First-principles data

* RuB in P-6m2, at 600 K: DFT (r2SCAN) cubic force at classical thermal amplitudes (% of harmonic) 17, 4ph percentage of the scattering rate of heat-carrying modes 7, wave-like tunneling share of κL in percent 0.00
* Cs2AlP3O10 in P2_1/c, at 300 K: DFT (r2SCAN) cubic force at classical thermal amplitudes (% of harmonic) 13, 4ph percentage of the scattering rate of heat-carrying modes 19, wave-like tunneling share of κL in percent 42
* MgTeO4 in Cmmm, at 300 K: DFT (r2SCAN) cubic force at classical thermal amplitudes (% of harmonic) 12, 4ph percentage of the scattering rate of heat-carrying modes 5, wave-like tunneling share of κL in percent 1
* Li3Sc(BO3)2 in P2_1/c, at 300 K: DFT (r2SCAN) cubic force at classical thermal amplitudes (% of harmonic) 14, 4ph percentage of the scattering rate of heat-carrying modes 11, wave-like tunneling share of κL in percent 10
* BaSm2S4 in Pnma, at 300 K: r2SCAN+rVV10 cubic force at classical thermal amplitudes (% of harmonic) 18, 4ph percentage of the scattering rate of heat-carrying modes 5, wave-like tunneling share of κL in percent 6
* ScGaCr2O6 in R3, at 300 K: r2SCAN+U cubic force at classical thermal amplitudes (% of harmonic) 14, 4ph percentage of the scattering rate of heat-carrying modes 3, wave-like tunneling share of κL in percent 2
* CdI2-type SiS2 in P-3m1, at 600 K: r2SCAN+rVV10 cubic force at classical thermal amplitudes (% of harmonic) 19, 4ph percentage of the scattering rate of heat-carrying modes 7, wave-like tunneling share of κL in percent 2
* Ba2MnNbO6 in I4/mmm, at 300 K: r2SCAN+U cubic force at classical thermal amplitudes (% of harmonic) 15, 4ph percentage of the scattering rate of heat-carrying modes 7, wave-like tunneling share of κL in percent 5